DFT results

Pd5Ag4 (space group C2/m) | r²SCAN | average distance from the Ag site to its 12 nearest neighbors: 2.827 Å